Computed values

monoclinic MgGa$_2$F$_6$ (space group C2/c) was studied in DFT (r2SCAN), where its average Mg Bader charge equals 1.80 e, its average Ga Bader charge equals 1.52 e and its average F Bader charge equals -0.81 e.